{"formula": "rhombohedral K3Sc4S8", "sg": "No. 166", "xc": "r²SCAN", "ratio of S(p) PDOS to total DOS at E_F [%]": 94}